Task: estimate the DFT-r2SCAN result for Ba4Ge3O10 (space group I4/mmm).
Answer: mass per unit volume 6.877 g/cm^3, mean distance to the closest neighbouring atom 2.125 Å, a-axis lattice constant 3.946 Å, unit-cell edge length c 28.75 Å and average nearest-neighbor distance at the 6-coordinate Ge site 1.957 Å

Q: What does r²SCAN+rVV10 give for Ce$_3$Al$_2$I$_2$ (cerium aluminum iodide) (space group C2/m)?
A: The saturation magnetization is 0.24 T and the spin polarization at the Fermi level is 8 %.

Task: estimate the a dielectric-dependent hybrid + spin-orbit coupling result for SrHfO3/BaSnO3 on BaSnO3(001) (remark: this method failed a lab check: barrier for electrons).
Answer: conduction band offset E$_c$(BaSnO$_3$) − E$_c$(SrHfO$_3$) -3.383 eV

Q: What does r²SCAN+rVV10 give for HgReO$_4$ (mercury(I) perrhenate) (space group P2$_1$/c)?
A: The m$_e$* along b is 1.5 mₑ and the electron effective mass at 2° from the a axis is 2.3 mₑ.